Task: estimate the PBEsol result for Zn4Hg3Te7 [#8] (remark: doubtful: the gap is so narrow that the bands may be inverted).
Answer: average electron effective mass 0.02 m0

Q: What does r²SCAN give for Na2CsAsSe4 [#121]?
A: The average electron effective mass is 0.78 m0.

Task: estimate the r2SCAN+rVV10 result for TeS7Br2 [#62].
Answer: average electron effective mass 2.10 m0

Q: What does r²SCAN give for Rb4H4TeS3 [#8]?
A: The average electron effective mass is 0.44 m0.

Q: What does TASK give for Pd2CaSrO6 [#38] (remark: doubtful)?
A: The average electron effective mass is 1.29 m0.

Task: estimate the r²SCAN result for Sr3WO6 [R-3].
Answer: average electron effective mass 1.60 m0

Q: What does r2SCAN+D3(BJ) give for C30H12O4 [P-1] (at 4 GPa)?
A: The average electron effective mass is 2.10 m0.

Task: estimate the r2SCAN+rVV10 result for AlRbCs2Sb2 [#72].
Answer: average electron effective mass 0.21 m0

Q: What does r²SCAN give for ScLaO2Te [#63]?
A: The average electron effective mass is 2.50 m0.

Q: What does r²SCAN give for Er(BH4)3 [Fm-3c]?
A: The average electron effective mass is 0.70 m0.

Task: estimate the LDA result for PbH3BrClF [Pnma] (at 4 GPa).
Answer: average electron effective mass 0.77 m0

Task: estimate the r²SCAN result for Na2H2Te [#15].
Answer: average electron effective mass 0.36 m0